Computed values

With PBEsol, we obtain for the (110) surface of Ga [Cmcm] (10.5 Å film) an average nearest-neighbor distance ⟨d_NN⟩ of 2.698 Å, a film thickness measured between the outermost atomic centers of 7.516 Å and a minimum nearest-neighbour distance of 2.698 Å. Calculations on zinc-blende cadmium selenide [#216] ([110] axis strained by +2%, remaining dimensions unchanged) with r2SCAN yield an average nearest-neighbor distance ⟨d_NN⟩ of 2.672 Å, a shortest bond length from Cd to its first coordination sphere of 2.672 Å and a longest center-to-vertex distance in the Cd coordination polyhedron of 2.680 Å. Calculations on a (11-20) slab of CdAl4Sb4S [#160] (thickness t = 4.3 Å) with HSE06 yield an average nearest-neighbor distance ⟨d_NN⟩ of 2.520 Å, a film thickness measured between the outermost atomic centers of 2.851 Å and a minimum nearest-neighbour distance of 2.210 Å. Calculations on MgCd2S3 [#156] (-3% biaxial strain parallel to (0001), zero out-of-plane strain) with r2SCAN yield an average nearest-neighbor distance ⟨d_NN⟩ of 2.454 Å, a shortest bond length from S to its first coordination sphere of 2.406 Å and a longest center-to-vertex distance in the S coordination polyhedron of 2.501 Å. With HSE06, we obtain for PbHgZn2S4 [#160] (with the lattice vectors of CdHgZn2S4) an average nearest-neighbor distance ⟨d_NN⟩ of 2.381 Å and a mean distance between the lead site and the 4 closest atoms of 2.741 Å. With HSE06, we obtain for a (010) slab of CuSnBiSe3 [#11] (thickness t = 8.1 Å) an average nearest-neighbor distance ⟨d_NN⟩ of 2.570 Å, a film thickness measured between the outermost atomic centers of 6.686 Å and a minimum nearest-neighbour distance of 2.386 Å. With r2SCAN, we obtain for WMo11 [#71] (+5.4% shear deformation between [001] and [010]) an average nearest-neighbor distance ⟨d_NN⟩ of 2.662 Å, a shortest bond length from W to its first coordination sphere of 2.669 Å and a longest center-to-vertex distance in the W coordination polyhedron of 2.802 Å. With r2SCAN, we obtain for B5N4As [#82] (with the lattice vectors of B5N4P) an average nearest-neighbor distance ⟨d_NN⟩ of 1.613 Å and a mean distance between the arsenic site and the 4 closest atoms of 1.887 Å. With r2SCAN, we obtain for a (001) slab of Ti3Ga2N [#213] (thickness t = 8.5 Å) an average nearest-neighbor distance ⟨d_NN⟩ of 2.192 Å, a film thickness measured between the outermost atomic centers of 7.786 Å and a minimum nearest-neighbour distance of 1.869 Å. Calculations on LuNbO4 [P2/c] with r2SCAN (remark: doubtful: two programs disagree under PBEsol) yield an average nearest-neighbor distance ⟨d_NN⟩ of 1.959 Å. With HSE06, we obtain for a (010) slab of Y2BiSbO8 [#65] (thickness t = 3.6 Å) an average nearest-neighbor distance ⟨d_NN⟩ of 2.072 Å, a film thickness measured between the outermost atomic centers of 2.572 Å and a minimum nearest-neighbour distance of 2.035 Å. Calculations on ZnNbVO6 [#8] ([100] axis strained by +2%, remaining dimensions unchanged) with HSE06 yield an average nearest-neighbor distance ⟨d_NN⟩ of 1.796 Å, a shortest bond length from O to its first coordination sphere of 1.604 Å and a longest center-to-vertex distance in the O coordination polyhedron of 2.087 Å. With r2SCAN, we obtain for HgInGa4S8 [#111] (with the lattice vectors of HgInGa4Se8) an average nearest-neighbor distance ⟨d_NN⟩ of 2.401 Å and a mean distance between the sulfur site and the 3 closest atoms of 2.457 Å. With rVV10, we obtain for TiVS4 [#164] (with the lattice vectors of HfVS4) an average nearest-neighbor distance ⟨d_NN⟩ of 2.451 Å and a mean distance between the titanium site and the 6 closest atoms of 2.463 Å. With r2SCAN, we obtain for SrTlO3 [#221] (with the lattice vectors of BaTlO3) an average nearest-neighbor distance ⟨d_NN⟩ of 2.325 Å and a mean distance between the strontium site and the 12 closest atoms of 3.036 Å. Calculations on Sc6Sn2C [#225] (with the lattice vectors of Sc6Sn2O) with r2SCAN yield an average nearest-neighbor distance ⟨d_NN⟩ of 2.418 Å and a mean distance between the carbon site and the 6 closest atoms of 2.204 Å. With PBEsol, we obtain for YAg3Sb2 [#164] (with the lattice vectors of LaAg3Sb2) an average nearest-neighbor distance ⟨d_NN⟩ of 2.890 Å and a mean distance between the yttrium site and the 6 closest atoms of 3.158 Å. Calculations on the (110) surface of Sc3GaO [Cmcm] (9.5 Å film) with r2SCAN yield an average nearest-neighbor distance ⟨d_NN⟩ of 2.293 Å, a film thickness measured between the outermost atomic centers of 8.566 Å and a minimum nearest-neighbour distance of 2.083 Å. Calculations on the (11-20) surface of AcTlSe2 [R-3m] (11.3 Å film) with HSE06 yield an average nearest-neighbor distance ⟨d_NN⟩ of 3.075 Å, a film thickness measured between the outermost atomic centers of 8.932 Å and a minimum nearest-neighbour distance of 2.985 Å. With r2SCAN, we obtain for Ga5NP4 [#82] (with the lattice vectors of Al5NP4) an average nearest-neighbor distance ⟨d_NN⟩ of 2.160 Å and a mean first-shell distance at the Ga site of 2.160 Å. Calculations on Ga5N3O3 [#25] (with the lattice vectors of Al5N3O3) with r2SCAN yield an average nearest-neighbor distance ⟨d_NN⟩ of 1.842 Å and a mean distance between the gallium site and the 4 closest atoms of 1.876 Å. With PBEsol, we obtain for a (0001) film of Mg4IrCu2 (about 14 Å thick (on the ordered crystal's own axes), with In for the outermost Mg) an average nearest-neighbor distance ⟨d_NN⟩ of 2.624 Å, a separation of the outermost nuclei along the surface normal of 12.48 Å and a nearest-neighbour separation between a substitutional atom and the host film of 2.720 Å. With r2SCAN, we obtain for RbCd4P2Sb [#166] (with the lattice vectors of RbCd4P2As) an average nearest-neighbor distance ⟨d_NN⟩ of 2.714 Å and a mean distance between the antimony site and the 6 closest atoms of 2.881 Å. Calculations on a (001) slab of TaPt2 [#71] (thickness t = 12.7 Å) with r2SCAN yield an average nearest-neighbor distance ⟨d_NN⟩ of 2.783 Å, a film thickness measured between the outermost atomic centers of 11.22 Å and a minimum nearest-neighbour distance of 2.779 Å. With PBEsol, we obtain for a slab model of the (010) surface of SrNiF4 (approximately 7 Å thick, indexed in the ordered unit cell, with Br on the outermost F sites) an average nearest-neighbor distance ⟨d_NN⟩ of 2.110 Å, a separation of the outermost nuclei along the surface normal of 7.077 Å and a nearest-neighbour separation between a substitutional atom and the host film of 2.396 Å. Calculations on LuBr2Cl [#1] (with the lattice vectors of InBr2Cl) with r²SCAN+rVV10 yield an average nearest-neighbor distance ⟨d_NN⟩ of 2.644 Å and a mean distance between the lutetium site and the 6 closest atoms of 2.671 Å. Calculations on the (100) surface of MgLaRhGe2 [I-4m2] (10.4 Å film) with r2SCAN yield an average nearest-neighbor distance ⟨d_NN⟩ of 2.645 Å, a film thickness measured between the outermost atomic centers of 8.769 Å and a minimum nearest-neighbour distance of 2.452 Å.